Computed values

* ordered Ta₅Mo₀.₅W₀.₅ (C2/m), -0.75% biaxial strain in the (001) plane: TM density of states within about 0.4 eV of the Fermi level 1.116 states/eV per atom
* La₂Y₃Pd₂ (P-1): GGA-PBEsol density of states within about 0.4 eV of the Fermi level 1.160 states/eV per atom
* Ag₂BiF₈ (C2/m): SCAN+rVV10 density of states within about 0.4 eV of the Fermi level 0.361 states/eV per atom
* MnCo2Sn (Fm-3m), Fe substituting for Co, 1 in 16: r²SCAN density of states within about 0.4 eV of the Fermi level 0.510 states/eV per atom, net spin moment of the cell 45.15 μB, largest spin moment on one atom 3.512 μB
* ordered W₀.₂Mo₀.₈N (P-6m2), neutral nitrogen-site vacancy (V_N) (site 2 of 3), 40-atom cell: GGA-PBEsol density of states within about 0.4 eV of the Fermi level 0.505 states/eV per atom
* Sr₆AgPt (P-3): r²SCAN density of states within about 0.4 eV of the Fermi level 0.760 states/eV per atom, energy relative to the R-3 order 9.431 meV/atom
* Mg₅La₆Ag (Cmmm): GGA-PBEsol density of states within about 0.4 eV of the Fermi level 1.021 states/eV per atom, shear modulus (Hill average) 19.82 GPa, Young's modulus (Hill average) 50.88 GPa, Poisson's ratio (Hill average) 0.284, longitudinal speed of sound in a polycrystal 3.613 km/s, transverse speed of sound in a polycrystal 1.985 km/s
* NbW3Al2N6 (P1), neutral N vacancy (site 4 of 4), 36-atom cell: HSE12s density of states within about 0.4 eV of the Fermi level 0.197 states/eV per atom
* Sn₃BiTe₄ (R-3m), neutral tin self-interstitial (Snᵢ), 32-atom cell: HSE density of states within about 0.4 eV of the Fermi level 0.299 states/eV per atom
* Sc₁₀Sb₃Te₃ (P-62m), tellurium-site iodine (I_Te), 1 in 6: r²SCAN density of states within about 0.4 eV of the Fermi level 0.762 states/eV per atom
* CrCo₃Sb₄ (P-3m1), spins parallel: WC density of states within about 0.4 eV of the Fermi level 0.675 states/eV per atom, spin polarisation near the Fermi level 3.26 %, largest spin moment on one atom 2.739 μB
* Nb4AlB (P4/mcc), neutral Nb vacancy, 24-atom cell: OFR2 density of states within about 0.4 eV of the Fermi level 0.670 states/eV per atom
* LaCo₂SiGe (I4mm): HSE density of states within about 0.4 eV of the Fermi level 0.292 states/eV per atom, highest zone-centre vibration of the computed cell 382.3 cm⁻¹, energy of mixing from LaCo2Ge2 and LaCo2Si2 in the I4/mmm structure -1.410 meV/atom
* Co4PtNi (P6/mmm): GGA-PBEsol density of states within about 0.4 eV of the Fermi level 1.103 states/eV per atom, spin polarisation near the Fermi level -71.11 %, largest spin moment on one atom 1.730 μB, orbital moment of the most magnetic element 0.043 μB
* Ni2Co3RuSi4 (Fmm2): r²SCAN density of states within about 0.4 eV of the Fermi level 0.606 states/eV per atom, energy relative to the P2/m order 3.082 meV/atom
* Zr₆Cr₃IrPt₂ (Cmmm): vdW-DF2 density of states within about 0.4 eV of the Fermi level 0.772 states/eV per atom, spin polarisation near the Fermi level -36.02 %, largest spin moment on one atom 1.037 μB
* Ti₄Ru₂NiAl₉ (P4mm): HSE density of states within about 0.4 eV of the Fermi level 0.486 states/eV per atom
* Ti₂NbMoN₂ (P4mm): r2SCAN+D3(BJ) density of states within about 0.4 eV of the Fermi level 0.503 states/eV per atom
* MgY₃Al₂ (P4/mmm): GGA-PBEsol density of states within about 0.4 eV of the Fermi level 0.616 states/eV per atom
* Ba3Au3Ag2 (P21/m): MS-B86bl density of states within about 0.4 eV of the Fermi level 0.453 states/eV per atom
* Ca2TaPt3Si4 (P-4m2), neutral Ta vacancy, 40-atom cell: TM density of states within about 0.4 eV of the Fermi level 0.441 states/eV per atom
* YAuBi₂ (C2/m), neutral yttrium-site vacancy (V_Y), 32-atom cell: r²SCAN density of states within about 0.4 eV of the Fermi level 0.445 states/eV per atom
* UCo₄Sn (F-43m): HSE density of states within about 0.4 eV of the Fermi level 0.513 states/eV per atom
* VMnIr₂ (P4/mmm): optB88-vdW (remark: doubtful) density of states within about 0.4 eV of the Fermi level 0.883 states/eV per atom, spin polarisation near the Fermi level -32.07 %, largest spin moment on one atom 2.406 μB
* Ta₃RhCo₄Ir₄ (P2/m): r2SCAN+rVV10 (remark: doubtful: the cells may be in different spin or electronic states, so their differences needn't come from the stated change) density of states within about 0.4 eV of the Fermi level 0.609 states/eV per atom
* ordered La₂Zn₀.₅Cd₀.₅As₄ (I-42m), +1% uniaxial strain along [100]: GGA-PBEsol density of states within about 0.4 eV of the Fermi level 0.278 states/eV per atom, energy relative to the unstrained cell 0.942 meV/atom, uniaxial stress, positive in tension 1.261 GPa
* CaVS₃ (Pnma): r²SCAN density of states within about 0.4 eV of the Fermi level 0.454 states/eV per atom, spin polarisation near the Fermi level 95.98 %, largest spin moment on one atom 1.333 μB
* MgPdNiIn (F-43m): r²SCAN density of states within about 0.4 eV of the Fermi level 0.488 states/eV per atom
* MgFe₂O₃ (Immm), on the lattice of MgCu2O3: r²SCAN density of states within about 0.4 eV of the Fermi level 0.441 states/eV per atom, spin polarisation near the Fermi level -99.96 %, largest spin moment on one atom 3.649 μB
* W₂TiMoTe₈ (P3m1), tungsten-site tantalum (Ta_W) (site 1 of 2), 1 in 6: r²SCAN density of states within about 0.4 eV of the Fermi level 0.319 states/eV per atom
* HoCu₂Si₂ (I4/mmm): MS-B86bl density of states within about 0.4 eV of the Fermi level 0.781 states/eV per atom, spin polarisation near the Fermi level -69.91 %, largest spin moment on one atom 3.796 μB; vs lab value: ordered moment 6.5 μB (for Ho, neutron diffraction)
* Co₂₀Al₃B₆ (Fm-3m), boron-site bromine (Br_B), 1 in 6: optB88-vdW density of states within about 0.4 eV of the Fermi level 1.108 states/eV per atom, spin polarisation near the Fermi level -38.98 %, largest spin moment on one atom 1.162 μB